Computed values

| Crystal | Space group | Theory | Result |
|---|---|---|---|
| Y5PTe4 | I4/mmm | r²SCAN+rVV10 | band centre from the Fermi level (filled shells, Te 5p) -4.28 eV |
| Y2Co2SnGeC | Cm, No. 8 | r²SCAN | band centre from the Fermi level (filled shells, C 2p) -4.22 eV |
| Cd2Sn2Sb3As | C2 | r²SCAN+rVV10 | band centre from the Fermi level (filled shells, As 4p) -2.90 eV |
| CaGaSb | Cmcm | r²SCAN+rVV10 | band centre from the Fermi level (filled shells, Sb 5p) -2.54 eV |
| La2ZnSnBi3 | P-4m2 | r²SCAN+rVV10 | band centre from the Fermi level (filled shells, Sn 5s) -6.63 eV; electrons per atom (filled shells, Sn 5p) 2.5; band centre from the Fermi level (filled shells, Sn 5p) -1.84 eV; electrons per atom (filled shells, Bi 6s) 1.7; band centre from the Fermi level (filled shells, Bi 6s) -10.77 eV; electrons per atom (filled shells, Bi 6p) 3.6 |
| SbTeSe3 | P21/m, No. 11 | r²SCAN+rVV10 | band centre from the Fermi level (filled shells, Te 5p) -3.63 eV; electrons per atom (filled shells, Se 4p) 4.4; band centre from the Fermi level (filled shells, Se 4p) -3.03 eV |